Computed values

DFT (PBEsol) gives Mg$_{2}$Lu$_{3}$In intermetallic in P$\bar{3}$m1, trigonal a volume of the conventional unit cell of 145.8 Å³ and a number of formula units Z of 1.
DFT (PBE) predicts that hexagonal close-packed niobium metal has a unit cell volume of 37.74 Å³ and a number of atoms in the cell of 2.
r2SCAN-L predicts that V2Ru in P-3m1 has a volume of the unit cell (6 atoms) of 80.14 Å³.
r2SCAN+rVV10 predicts that H2SeO4 in P212121 has a conventional cell volume of 303.0 Å³, a number of formula units Z of 4 and a volume per atom of 10.82 Å³.
r2SCAN+rVV10 gives CdInSbTe in Pmn2$_{1}$, orthorhombic a volume of the unit cell of 277.2 Å³ and a number of atoms in the cell of 8.
r2SCAN+U predicts that Cs$_{3}$NiSiO$_{5}$ in P2$_{1}$, monoclinic has a conventional cell volume (Z = 2) of 459.0 Å³.
DFT (PBEsol) predicts that arsenic in Pm$\bar{3}$m, cubic has a cell volume V (1 atom) of 19.48 Å³.
DFT (r2SCAN) predicts that ZrHfMo intermetallic in P3m1, trigonal has a unit cell volume (3 atoms) of 59.05 Å³.
r2SCAN+rVV10 predicts that tin tetrafluoride in I4/mmm, tetragonal has a cell volume of 127.1 Å³ and a number of formula units Z of 2.
optB88-vdW gives B2 MgSc a cell volume V (Z = 1) of 45.57 Å³.
DFT (PBEsol) predicts that Hf$_{4}$Pt$_{4}$ZnHg$_{3}$ intermetallic in P$\bar{1}$, triclinic has a unit cell volume (12 atoms) of 216.4 Å³ and a volume per atom of 18.03 Å³.
r2SCAN+rVV10 predicts that Cs2NiI4 in I4/mmm has a volume of the conventional unit cell (Z = 2) of 578.6 Å³.
DFT (PBE) gives Na$_{2}$Ca$_{2}$AsSb in P4mm, tetragonal a cell volume V (6 atoms) of 197.6 Å³.
DFT (r2SCAN) gives Nb$_{6}$MnPd intermetallic in Pm$\bar{3}$, cubic a volume of the unit cell of 137.7 Å³ and a number of formula units Z of 1.
DFT (PBE) predicts that Zr$_{2}$InC MAX phase in P6$_{3}$/mmc, hexagonal has a unit cell volume (Z = 2) of 148.3 Å³.
hybrid DFT (HSE06) gives Cs$_{4}$TeSe in P4/mmm, tetragonal a cell volume V of 330.1 Å³ and a number of atoms in the cell of 6.
DFT (r2SCAN) gives NaTl-type LiCd in Fd$\bar{3}$m, cubic a volume of the unit cell (Z = 8) of 296.5 Å³ and a volume per atom of 18.53 Å³.
DFT (PBEsol) gives wurtz-stannite Ag$_{2}$CdSnS$_{4}$ a unit cell volume of 380.4 Å³, a number of atoms in the cell of 16 and a volume per atom of 23.78 Å³.
r2SCAN+rVV10 predicts that Ba$_{8}$IrPt$_{3}$ intermetallic in R$\bar{3}$m, rhombohedral has a volume of the conventional unit cell (hexagonal axes, 36 atoms) of 1574 Å³ and a volume per atom of 43.71 Å³.
DFT (PBEsol) gives TaV$_{2}$Ge$_{2}$C$_{2}$ in P$\bar{3}$m1, trigonal a unit cell volume (Z = 1) of 87.78 Å³ and a volume per atom of 12.54 Å³.
r2SCAN+D3(BJ) gives CuC$_{2}$N$_{2}$Se$_{2}$ in P$\bar{1}$, triclinic a cell volume V of 129.8 Å³ and a number of formula units Z of 1.
DFT (r2SCAN) gives lithium tin telluride (LiSnTe$_{2}$) in C2/c, monoclinic a unit cell volume of 894.4 Å³, a number of atoms in the cell of 32 and a volume per atom of 27.95 Å³.
DFT (r2SCAN) predicts that zirconium titanate in Pmmm, orthorhombic has a volume of the unit cell of 140.7 Å³ and a number of atoms in the cell of 12.
DFT (r2SCAN) gives Ba2MgAgZn2 in Ibam a unit cell volume (24 atoms) of 719.8 Å³ and a volume per atom of 29.99 Å³.
MACE-MPA-0 (machine-learned potential) predicts that NiAuSnSb in P3m1 has a unit cell volume of 82.66 Å³ and a number of formula units Z of 1.
rVV10 gives NbW$_{3}$Se$_{5}$Te$_{3}$ in P3m1, trigonal a unit-cell volume (Z = 1) of 283.4 Å³ and a volume per atom of 23.62 Å³.
MACE-MPA-0 (machine-learned potential) gives MgCd$_{4}$STe$_{4}$ in Cm, monoclinic a unit cell volume (20 atoms) of 679.1 Å³.
DFT (r2SCAN) gives In$_{2}$Ga$_{2}$PSbAsN in Pm, monoclinic a unit cell volume (8 atoms) of 181.7 Å³.
DFT (r2SCAN) gives Fe$_{3}$Rh$_{5}$ intermetallic in Cmmm, orthorhombic a conventional cell volume (16 atoms) of 216.3 Å³.
GFN1-xTB (tight binding) gives ZrS2 in P63/mmc (remark: doubtful: it relaxed to a cell whose proportions differ from the given one's by over 8%) a unit cell volume of 127.0 Å³ and a number of atoms in the cell of 6.
DFT (r2SCAN) predicts that Pt$_{9}$MgAl$_{2}$ intermetallic in P$\bar{3}$m1, trigonal has a volume of the conventional unit cell (Z = 1) of 178.3 Å³.
PET-OMat-S (machine-learned potential) predicts that ZrV3N4 in Cmmm (remark: not the ground state) has a unit cell volume (16 atoms) of 154.5 Å³.